Calculated properties

When alpha-bismuth tantalate is calculated with DFT-r2SCAN, the LTC in the direction of easiest heat flow at 300 K from the phonon Boltzmann equation at the r2SCAN level is 4.24 W/(m·K).
When As4Ga2MgSn [I-42m, No. 121] is calculated with r2SCAN+rVV10, the LTC in the direction of easiest heat flow at 300 K from the phonon Boltzmann equation at the r2SCAN level is 16.33 W/(m·K) and the gain in phonon thermal conductivity at 300 K on removing isotope scattering (r2SCAN with a dispersion correction) is 1.98 %.
When BiRhZr [F-43m, No. 216] is calculated with DFT-r2SCAN, the LTC in the direction of easiest heat flow at 300 K from the phonon Boltzmann equation at the r2SCAN level is 12.85 W/(m·K) and the increase in κL from natural abundance to isotopically pure at 300 K in r2SCAN is 1.02 %.